Computed values

| formula | symmetry | case | functional | remark | result |
|---|---|---|---|---|---|
| TiBiCuS<sub>4</sub> | Imma | - | PET-OMat-S (machine-learned potential) | - | volume 21.2 A^3/atom |
| YPdGa | Pnma | - | DFT-r2SCAN | - | mean Bader basin volume V<sub>Bader</sub> of Y 15.6 Å3; mean Bader basin volume V<sub>Bader</sub> of Pd 24.4 Å3; mean Bader basin volume V<sub>Bader</sub> of Ga 18.8 Å3 |
| PuScSrO<sub>6</sub> | P-31c | - | DFT-r2SCAN | - | computed band gap 2.01 eV |
| MoNb<sub>2</sub>O<sub>8</sub> | P1 | - | DFT-r2SCAN | - | C11 260 GPa; C12 60.8 GPa; C13 138 GPa; C22 193 GPa; C23 81.8 GPa; C33 305 GPa |
| Nb<sub>5</sub>TaN<sub>6</sub> | P-62m | - | DFT-PBEsol | - | near-Fermi-level density of states (DOS, window half-width ≈ 0.4 eV) 0.211 states/eV per atom; polycrystalline shear modulus in the Voigt-Reuss-Hill approximation 216.2 GPa; Young's modulus (Voigt–Reuss–Hill average) 536.8 GPa; C11 632.1 GPa; C12 223.4 GPa; C13 182.7 GPa |
| CaSiP2 | I-42d | (110) surface, ending in P over CaSi, from the bulk band edges | DFT-r2SCAN | - | surface electron affinity 2.62 eV |
| Bi<sub>2</sub>SrO<sub>4</sub> | R-3m | p-type conduction | HSE06 + spin-orbit coupling | - | Seebeck coefficient S at T = 900 K and doping concentration 1e+18 cm⁻³ 740 μV K⁻¹; Seebeck coefficient S at T = 900 K and doping concentration 1e+19 cm⁻³ 542 μV K⁻¹; Seebeck coefficient S at T = 900 K and doping concentration 1e+20 cm⁻³ 344 μV K⁻¹; Seebeck coefficient S at T = 900 K and doping concentration 1e+21 cm⁻³ 157 μV K⁻¹ |
| Cd<sub>2</sub>Ta<sub>8</sub>C<sub>4</sub>AsP | Imm2 | - | optPBE-vdW | doubtful: it includes the strain energy of another functional's geometry | E<sub>f</sub> -0.51 eV/atom |
| rutile GeO2 | P42/mnm | Mn on Ge's site | r²SCAN with HSE06 band edges | - | zero-phonon line (ZPL) for hole capture at q = -1 3.20 eV; lattice reorganization energy λ (h⁺ capture, initial q = -1) 0.97 eV; mean phonon energy ħω for hole capture at q = -1 88 meV; HR factor S, lower limit (h⁺ capture, charge state -1) 11.0; photoluminescence peak energy for radiative recombination of a valence-band hole with the defect in charge state -1 2.23 eV |
| LiMg2Ir3Ni3Ga3 | Imm2 | - | PET-OMat-S (machine-learned potential) | - | bulk modulus K 151 GPa |
| Li4Ti2O5 | Cmmm | - | r²SCAN+DMFT at 600 K with no U on the anions, paramagnetic, from the conductivity under 0.5 eV | - | plasma energy from the DMFT conductivity integrated up to 0.5 eV 3.13 eV |
| NiCo3Te8 | R-3m | - | r²SCAN+rVV10 | - | real relative permittivity (n² − k²) at 633 nm 2.0; imaginary part of the relative permittivity at 633 nm 17 |
| In<sub>6</sub>AgBa | P4/mmm | - | DFT-r2SCAN | - | nearest-neighbour In–In distance 2.80 Å; minimum Ag–In interatomic distance 2.91 Å; minimum Ba–In interatomic distance 3.80 Å |
| Dy<sub>2</sub>SmNa<sub>3</sub>Se<sub>6</sub> | C2/m | - | r²SCAN+rVV10 | 4f levels left out | ΔE<sub>hull</sub> 1 meV atom⁻¹; ρ 5.55 g/cm3 |
| Al<sub>2</sub>PtCu | Cmmm | - | N12 | - | E<sub>f</sub> -0.59 eV/atom |
| PdNbB | Cmcm | - | DFT-r2SCAN | - | absorption cross section per unit volume of a small sphere in water from 400 to 700 nm 11 μm²/μm³; absorption cross section per unit volume of a small sphere in water from 700 to 1350 nm 4.0 μm²/μm³ |